[HSE06] triclinic CuAuF5 (space group P-1), (011) facet, outermost layer F, subsurface F and CuAuF, from the bulk band edges: surface electron affinity (EA) = 6.21 eV
[r2SCAN+U] Cs2CuPdO4 (space group Amm2): maximum ρλ over the transport axes = 416 ×10⁻¹⁶ Ω m², spin polarization P of the electric current = -100 %
[r2SCAN] orthorhombic RhPS (space group Pmn21): harmonic mean of the directional hole effective masses = 0.662 m0, isotropic shear modulus μ (Hill approximation) = 98.12 GPa, VRH-averaged elastic modulus E = 246.5 GPa, Poisson's ratio (Hill) = 0.256, polycrystalline longitudinal sound velocity = 7.114 km/s
[rSCAN] cubic TiNH (space group F-43m): calculated band gap E_g = 0.66 eV